Simulation summary

Q: What does r2SCAN give for LuNiAl4 [Cmcm]?
A: The Lu 5d electron count per atom (filled states) is 2.5, the occupied Lu 5d band center relative to the Fermi level is -2.75 eV, the Lu 4f electron count per atom (filled states) is 14, the occupied Lu 4f band center relative to the Fermi level is -5.01 eV, the Ni 3d electron count per atom (filled states) is 8.9 and the occupied Ni 3d band center relative to the Fermi level is -2.68 eV.

Q: What does r2SCAN give for Sr2Pd4Ga3Ge [P-4m2]?
A: The Ge 4s electron count per atom (filled states) is 1.5, the occupied Ge 4s band center relative to the Fermi level is -8.54 eV, the Ge 4p electron count per atom (filled states) is 2.9 and the occupied Ge 4p band center relative to the Fermi level is -2.88 eV.

Q: What does r2SCAN give for La5PtAg2 [Pbam]?
A: The La 5d electron count per atom (filled states) is 2.2, the occupied La 5d band center relative to the Fermi level is -1.57 eV, the La 4f electron count per atom (filled states) is 0.1, the occupied La 4f band center relative to the Fermi level is -1.65 eV, the Pt 5d electron count per atom (filled states) is 8.8 and the occupied Pt 5d band center relative to the Fermi level is -3.78 eV.

Q: What does r2SCAN give for Pd8Pt2In [C2/m]?
A: The In 5p electron count per atom (filled states) is 1.9 and the occupied In 5p band center relative to the Fermi level is -3.70 eV.

Q: What does r2SCAN+rVV10 give for Sn5Ge3Br16 [Cm]?
A: The Sn 5s electron count per atom (filled states) is 2.0, the centre of gravity of the occupied Sn 5s states with respect to the top of the valence band is -4.96 eV, the Sn 5p electron count per atom (filled states) is 1.5, the Ge 4s electron count per atom (filled states) is 2.0, the centre of gravity of the occupied Ge 4s states with respect to the top of the valence band is -6.28 eV and the Ge 4p electron count per atom (filled states) is 1.6.

Task: estimate the r2SCAN result for CeCu2Ge2 [I4/mmm].
Answer: Ce 5d electron count per atom (filled states) 2.3, occupied Ce 5d band center relative to the Fermi level -2.80 eV, Ce 4f electron count per atom (filled states) 1.1, occupied Ce 4f band center relative to the Fermi level -0.49 eV, Cu 3d electron count per atom (filled states) 9.7 and occupied Cu 3d band center relative to the Fermi level -3.49 eV

Q: What does r2SCAN give for RhZn2 [Fddd]?
A: The Rh 4d electron count per atom (filled states) is 8.8, the occupied Rh 4d band center relative to the Fermi level is -2.05 eV, the Zn 3d electron count per atom (filled states) is 10 and the occupied Zn 3d band center relative to the Fermi level is -7.16 eV.

Q: What does r2SCAN give for titanite-type CaGe2O5 [C2/c]?
A: The Ge 4s electron count per atom (filled states) is 0.6, the centre of gravity of the occupied Ge 4s states with respect to the top of the valence band is -7.72 eV, the Ge 4p electron count per atom (filled states) is 1.0, the centre of gravity of the occupied Ge 4p states with respect to the top of the valence band is -4.60 eV, the O 2p electron count per atom (filled states) is 5.1 and the centre of gravity of the occupied O 2p states with respect to the top of the valence band is -2.57 eV.